DFT results

| Formula | Symmetry | Method | Result |
|---|---|---|---|
| Lu2NSeF | P3m1 | r2SCAN | conventional cell volume (Z = 1) 85.05 Å³; volume per atom 17.01 Å³ |
| chalcopyrite CuInS2 | I-42d | PBEsol | cell volume 332.0 Å³; number of atoms in the cell 16 |
| SrCa2Zn5Ga4 | C2, no. 5 | HSE06 | cell volume 480.3 Å³; number of atoms in the cell 24 |
| Si2GeSn | Fmm2 | PBEsol | cell volume 403.6 Å³; number of formula units Z 4 |
| hafnium diantimonide | Pnma, no. 62 | MACE-MPA-0 (machine-learned potential) | volume of the unit cell 281.0 Å³; number of formula units Z 4 |
| zinc-blende GaP | F-43m | PBEsol | unit cell volume 160.7 Å³; number of atoms in the cell 8; volume per atom 20.09 Å³ |
| Al2GeTe | I-42d, no. 122 | HSE06+D3 | cell volume V 411.5 Å³; number of formula units Z 4 |
| Ni3Zn3GaSb | Amm2, no. 38 | PBEsol | unit cell volume (Z = 2) 215.1 Å³ |
| GaCrO3 | R-3, no. 148 | r2SCAN | cell volume V (hexagonal axes) 290.4 Å³; number of formula units Z 6 |
| AlB2-type titanium diboride | P6/mmm, no. 191 | RPBE | unit cell volume 26.17 Å³; number of formula units Z 1; volume per atom 8.725 Å³ |
| BaCu5Ga7 | Imm2, no. 44 | r2SCAN | unit cell volume 414.2 Å³; number of formula units Z 2 |
| Sb6S4Se2Te3 | Cm, no. 8 | PET-MAD-S 1.6+D3(BJ) (machine-learned potential) | conventional cell volume (30 atoms) 838.7 Å³ |